## Ti5WCo4 (P4/mmm)
EAM (force field) results
elastic stiffness c44: 90.45 GPa
Voigt-Reuss-Hill Poisson ratio ν_VRH: 0.352
longitudinal wave speed cL in a polycrystal: 5.268 km s⁻¹
S-wave velocity of the polycrystalline material: 2.520 km s⁻¹
ΘD (elastic): 343.8 K

## MnNi7 (R-3m)
r²SCAN results
remark: doubtful
elastic stiffness c44: 84.82 GPa
Voigt-Reuss-Hill Poisson ratio ν_VRH: 0.291
longitudinal wave speed cL in a polycrystal: 6.056 km s⁻¹
S-wave velocity of the polycrystalline material: 3.287 km s⁻¹
ΘD (elastic): 493.0 K

## Ga2TeS (R3m)
PET-MAD-S 1.6 (machine-learned potential) results
remark: doubtful: it relaxed to a cell whose proportions differ from the given one's by over 8%
elastic stiffness c44: 9.19 GPa
Voigt-Reuss-Hill Poisson ratio ν_VRH: 0.341
longitudinal wave speed cL in a polycrystal: 2.989 km s⁻¹
S-wave velocity of the polycrystalline material: 1.467 km s⁻¹
ΘD (elastic): 172.7 K

## Na3BiSe4 (I-42m)
MACE-MPA-0 (machine-learned potential) results
elastic stiffness c44: 5.27 GPa
Voigt-Reuss-Hill Poisson ratio ν_VRH: 0.410
longitudinal wave speed cL in a polycrystal: 2.686 km s⁻¹
S-wave velocity of the polycrystalline material: 1.048 km s⁻¹
ΘD (elastic): 109.2 K

## Li2CsICl2 (I-42m)
PET-MAD-S 1.6 (machine-learned potential) results
elastic stiffness c44: 7.74 GPa
Voigt-Reuss-Hill Poisson ratio ν_VRH: 0.396
longitudinal wave speed cL in a polycrystal: 2.733 km s⁻¹
S-wave velocity of the polycrystalline material: 1.136 km s⁻¹
ΘD (elastic): 124.1 K

## Sc3RuGa2Al3 (P-62m)
PET-OMat-S (machine-learned potential) results
elastic stiffness c44: 79.68 GPa
Voigt-Reuss-Hill Poisson ratio ν_VRH: 0.252
longitudinal wave speed cL in a polycrystal: 6.000 km s⁻¹
S-wave velocity of the polycrystalline material: 3.453 km s⁻¹
ΘD (elastic): 436.9 K

## FeCo3Al2 (P4/mmm)
MACE-MPA-0 (machine-learned potential) results
elastic stiffness c44: 137.1 GPa
Voigt-Reuss-Hill Poisson ratio ν_VRH: 0.250
longitudinal wave speed cL in a polycrystal: 7.035 km s⁻¹
S-wave velocity of the polycrystalline material: 4.061 km s⁻¹
ΘD (elastic): 591.8 K

## Y3RhGa3Si2 (P-62m)
SevenNet-0 (machine-learned potential) results
elastic stiffness c44: 37.64 GPa
Voigt-Reuss-Hill Poisson ratio ν_VRH: 0.378
longitudinal wave speed cL in a polycrystal: 4.397 km s⁻¹
S-wave velocity of the polycrystalline material: 1.951 km s⁻¹
ΘD (elastic): 243.8 K

## TaNb2N3 (R32)
PET-OMAD-S (machine-learned potential) results
elastic stiffness c44: 189.1 GPa
Voigt-Reuss-Hill Poisson ratio ν_VRH: 0.237
longitudinal wave speed cL in a polycrystal: 7.261 km s⁻¹
S-wave velocity of the polycrystalline material: 4.263 km s⁻¹
ΘD (elastic): 639.3 K

## SnCd4Se2Te3 (R3m)
PET-MAD-S 1.6 (machine-learned potential) results
elastic stiffness c44: 26.14 GPa
Voigt-Reuss-Hill Poisson ratio ν_VRH: 0.300
longitudinal wave speed cL in a polycrystal: 3.498 km s⁻¹
S-wave velocity of the polycrystalline material: 1.870 km s⁻¹
ΘD (elastic): 208.0 K

## GeSi7 (P-4m2)
PET-OMAD-S (machine-learned potential) results
elastic stiffness c44: 61.26 GPa
Voigt-Reuss-Hill Poisson ratio ν_VRH: 0.257
empirically predicted hardness HV: 7.449 GPa
longitudinal wave speed cL in a polycrystal: 7.405 km s⁻¹
S-wave velocity of the polycrystalline material: 4.235 km s⁻¹
ΘD (elastic): 513.4 K

## La2PdCdSb2O2 (P-4m2)
MACE-MPA-0 (machine-learned potential) results
elastic stiffness c44: 33.39 GPa
Voigt-Reuss-Hill Poisson ratio ν_VRH: 0.315
longitudinal wave speed cL in a polycrystal: 3.880 km s⁻¹
S-wave velocity of the polycrystalline material: 2.015 km s⁻¹
ΘD (elastic): 240.6 K

## Ag3Ir2Co5 (P3m1)
PET-OMat-S (machine-learned potential) results
elastic stiffness c44: 35.05 GPa
Voigt-Reuss-Hill Poisson ratio ν_VRH: 0.343
longitudinal wave speed cL in a polycrystal: 4.520 km s⁻¹
S-wave velocity of the polycrystalline material: 2.208 km s⁻¹
ΘD (elastic): 308.1 K

## HgZn4Te5 (I-4)
Stillinger-Weber (force field) results
elastic stiffness c44: 21.86 GPa
highest Γ-point phonon frequency of the simulation cell: 274.0 cm⁻¹
Voigt-Reuss-Hill Poisson ratio ν_VRH: 0.334
longitudinal wave speed cL in a polycrystal: 3.491 km s⁻¹
S-wave velocity of the polycrystalline material: 1.744 km s⁻¹
ΘD (elastic): 188.8 K

## SrNiCuSi (P-6m2)
PET-OMat-S (machine-learned potential) results
elastic stiffness c44: 14.96 GPa
Voigt-Reuss-Hill Poisson ratio ν_VRH: 0.301
longitudinal wave speed cL in a polycrystal: 4.692 km s⁻¹
S-wave velocity of the polycrystalline material: 2.502 km s⁻¹
ΘD (elastic): 311.1 K

## Ga5N2PAs2 (R3m)
PET-MAD-S 1.6 (machine-learned potential) results
elastic stiffness c44: 50.48 GPa
Voigt-Reuss-Hill Poisson ratio ν_VRH: 0.267
empirically predicted hardness HV: 7.959 GPa
longitudinal wave speed cL in a polycrystal: 5.580 km s⁻¹
S-wave velocity of the polycrystalline material: 3.145 km s⁻¹
ΘD (elastic): 402.2 K

## Ca2ZrPbO6 (R3)
SevenNet-0 (machine-learned potential) results
elastic stiffness c44: 56.20 GPa
Voigt-Reuss-Hill Poisson ratio ν_VRH: 0.302
longitudinal wave speed cL in a polycrystal: 5.840 km s⁻¹
S-wave velocity of the polycrystalline material: 3.108 km s⁻¹
ΘD (elastic): 427.3 K

## Cu6SnGe (P-6m2)
SevenNet-0 (machine-learned potential) results
elastic stiffness c44: 20.80 GPa
Voigt-Reuss-Hill Poisson ratio ν_VRH: 0.416
longitudinal wave speed cL in a polycrystal: 4.063 km s⁻¹
S-wave velocity of the polycrystalline material: 1.538 km s⁻¹
ΘD (elastic): 217.3 K

## Mg4PdAu2 (R-3m)
PET-OMat-S (machine-learned potential) results
elastic stiffness c44: 30.61 GPa
Voigt-Reuss-Hill Poisson ratio ν_VRH: 0.309
longitudinal wave speed cL in a polycrystal: 3.806 km s⁻¹
S-wave velocity of the polycrystalline material: 2.001 km s⁻¹
ΘD (elastic): 249.2 K

## LaPdAuZn (R3m)
SevenNet-l3i5 (machine-learned potential) results
elastic stiffness c44: 22.00 GPa
Voigt-Reuss-Hill Poisson ratio ν_VRH: 0.387
longitudinal wave speed cL in a polycrystal: 3.359 km s⁻¹
S-wave velocity of the polycrystalline material: 1.442 km s⁻¹
ΘD (elastic): 173.7 K

## InGa4P5 (R3m)
PET-MAD-S 1.6+D3(BJ) (machine-learned potential) results
elastic stiffness c44: 39.19 GPa
Voigt-Reuss-Hill Poisson ratio ν_VRH: 0.257
empirically predicted hardness HV: 6.804 GPa
longitudinal wave speed cL in a polycrystal: 5.632 km s⁻¹
S-wave velocity of the polycrystalline material: 3.222 km s⁻¹
ΘD (elastic): 386.4 K

## Sc4FeAl3 (P4/mmm)
PET-OMat-S (machine-learned potential) results
elastic stiffness c44: 71.86 GPa
Voigt-Reuss-Hill Poisson ratio ν_VRH: 0.255
longitudinal wave speed cL in a polycrystal: 6.422 km s⁻¹
S-wave velocity of the polycrystalline material: 3.681 km s⁻¹
ΘD (elastic): 461.4 K

## Pb6SnTe7 (R-3m)
PET-MAD-S 1.6 (machine-learned potential) results
elastic stiffness c44: 36.35 GPa
Voigt-Reuss-Hill Poisson ratio ν_VRH: 0.275
longitudinal wave speed cL in a polycrystal: 2.920 km s⁻¹
S-wave velocity of the polycrystalline material: 1.627 km s⁻¹
ΘD (elastic): 165.2 K

## LiMgPtBi (F-43m), on the lattice of LiMgPtSb
PBEsol results
elastic stiffness c44: 50.35 GPa
Voigt-Reuss-Hill Poisson ratio ν_VRH: 0.381
longitudinal wave speed cL in a polycrystal: 3.804 km s⁻¹
S-wave velocity of the polycrystalline material: 1.667 km s⁻¹
ΘD (elastic): 218.6 K

## HfNbC2 (P-6m2)
MACE-MPA-0 (machine-learned potential) results
elastic stiffness c44: 110.4 GPa
Voigt-Reuss-Hill Poisson ratio ν_VRH: 0.354
longitudinal wave speed cL in a polycrystal: 6.258 km s⁻¹
S-wave velocity of the polycrystalline material: 2.976 km s⁻¹
ΘD (elastic): 417.1 K

## AgCd2AlTe4 (I-42m)
PET-MAD-S 1.6+D3(BJ) (machine-learned potential) results
elastic stiffness c44: 19.54 GPa
Voigt-Reuss-Hill Poisson ratio ν_VRH: 0.359
longitudinal wave speed cL in a polycrystal: 3.331 km s⁻¹
S-wave velocity of the polycrystalline material: 1.560 km s⁻¹
ΘD (elastic): 164.3 K

## Ti4GaSi (I422)
MACE-MPA-0 (machine-learned potential) results
elastic stiffness c44: 62.70 GPa
Voigt-Reuss-Hill Poisson ratio ν_VRH: 0.328
longitudinal wave speed cL in a polycrystal: 6.578 km s⁻¹
S-wave velocity of the polycrystalline material: 3.328 km s⁻¹
ΘD (elastic): 441.5 K

## Co2IrZn (P4/mmm)
SevenNet-0 (machine-learned potential) results
elastic stiffness c44: 72.06 GPa
Voigt-Reuss-Hill Poisson ratio ν_VRH: 0.402
longitudinal wave speed cL in a polycrystal: 4.079 km s⁻¹
S-wave velocity of the polycrystalline material: 1.653 km s⁻¹
ΘD (elastic): 240.7 K

## NbPt3 (Pm-3m), on the lattice of NbIr3
PBEsol+D3(BJ) results
elastic stiffness c44: 149.6 GPa
Voigt-Reuss-Hill Poisson ratio ν_VRH: 0.351
longitudinal wave speed cL in a polycrystal: 5.289 km s⁻¹
S-wave velocity of the polycrystalline material: 2.537 km s⁻¹
ΘD (elastic): 350.1 K

## Ta5Mn (P4/mmm)
SevenNet-l3i5 (machine-learned potential) results
elastic stiffness c44: 30.78 GPa
Voigt-Reuss-Hill Poisson ratio ν_VRH: 0.421
longitudinal wave speed cL in a polycrystal: 4.106 km s⁻¹
S-wave velocity of the polycrystalline material: 1.520 km s⁻¹
ΘD (elastic): 199.4 K

## AuCu2Sn3 (P63/mmc)
SevenNet-0 (machine-learned potential) results
elastic stiffness c44: 22.55 GPa
Voigt-Reuss-Hill Poisson ratio ν_VRH: 0.402
longitudinal wave speed cL in a polycrystal: 3.278 km s⁻¹
S-wave velocity of the polycrystalline material: 1.325 km s⁻¹
ΘD (elastic): 162.8 K

## rutile TiO2
vdW-DF-cx results
elastic stiffness c44: 121.3 GPa
Voigt-Reuss-Hill Poisson ratio ν_VRH: 0.314
longitudinal wave speed cL in a polycrystal: 9.173 km s⁻¹
S-wave velocity of the polycrystalline material: 4.773 km s⁻¹
ΘD (elastic): 727.6 K
lab value: C44 = 120 GPa (rutile, single crystal), Poisson's ratio = 0.281 (rutile, single crystal, 298 K, Hill average from single-crystal constants, Brillouin scattering), longitudinal speed of sound = 9.253 km/s (rutile, single crystal, 298 K, Hill average from single-crystal constants, ultrasonic pulse), transverse speed of sound = 5400 m/s (rutile, average value), Debye temperature = 760 K (rutile)